Simulation summary

When Sc3PdGe3 in C2/m is calculated with r²SCAN, the cell volume is 516.4 Å³ and the number of formula units Z is 4.

We ran PET-OMat-S (machine-learned potential) on BaZrV2O8 in P-3m1 and found that its cell volume is 209.5 Å³ and its number of formula units Z is 1.

When ordered Ga2Si1.5Ge0.5O7 in R-3m is calculated with HSE06, the cell volume (hexagonal axes, 66 atoms) is 589.7 Å³.

We ran GGA-PBE on ordered In0.2Ga0.4Al0.4Sb in Imm2 and found that its cell volume (20 atoms) is 626.1 Å³.

We ran r²SCAN on Sr2PdCoSi2 in P-4m2 and found that its cell volume (Z = 1) is 147.3 Å³.

We ran r²SCAN on Ta3GeC in Pnma and found that its cell volume is 301.8 Å³, its number of atoms in the cell is 20 and its volume per atom is 15.09 Å³.

We ran PBEsol+D3 on MgZnO2 in P-6m2 and found that its cell volume is 44.50 Å³ and its number of formula units Z is 1.

We ran GGA-PBEsol on In4PN2Sb in Pm and found that its cell volume is 170.6 Å³ and its number of formula units Z is 1.

When SrZrO3 (strontium zirconate) in Imma is calculated with r²SCAN, the cell volume is 278.4 Å³, the number of formula units Z is 4 and the volume per atom is 13.92 Å³.

When ordered CsCdI1.5Br1.5 in R-3m is calculated with SevenNet-0 (machine-learned potential), the cell volume (hexagonal axes, 30 atoms) is 1188 Å³.

When Zr3TiS8 in P1 is calculated with GGA-PBEsol, the cell volume is 230.3 Å³ and the number of formula units Z is 1.

We ran GGA-PBEsol on argutite (germanium dioxide) and found that its cell volume (Z = 2) is 56.65 Å³.